Calculated properties

- ilmenite-type zinc metagermanate (R3̄): r2SCAN rms displacement along one axis (O, 0 K) 5.1 pm, rms displacement along one axis (O, 300 K) 7.0 pm, rms displacement along one axis (Zn, 0 K) 4.1 pm, rms displacement along one axis (Zn, 300 K) 7.6 pm, rms displacement along one axis (Ge, 0 K) 3.3 pm, rms displacement along one axis (Ge, 300 K) 5.9 pm
- alpha-trisilicon tetranitride: r2SCAN rms displacement along one axis (N, 0 K) 4.8 pm, rms displacement along one axis (N, 300 K) 5.9 pm, rms displacement along one axis (Si, 0 K) 3.8 pm, rms displacement along one axis (Si, 300 K) 5.0 pm
- CaIn₂O₄ (calcium indium oxide) (Fd3̄m): r2SCAN rms displacement along one axis (O, 0 K) 5.5 pm, rms displacement along one axis (O, 300 K) 8.1 pm, rms displacement along one axis (Ca, 0 K) 4.6 pm, rms displacement along one axis (Ca, 300 K) 8.1 pm, rms displacement along one axis (In, 0 K) 3.3 pm, rms displacement along one axis (In, 300 K) 7.1 pm
- InGeS3 (P-31m): r2SCAN rms displacement along one axis (S, 0 K) 5.2 pm, rms displacement along one axis (S, 300 K) 10.6 pm, rms displacement along one axis (Ge, 0 K) 4.1 pm, rms displacement along one axis (Ge, 300 K) 9.7 pm, rms displacement along one axis (In, 0 K) 4.2 pm, rms displacement along one axis (In, 300 K) 11.5 pm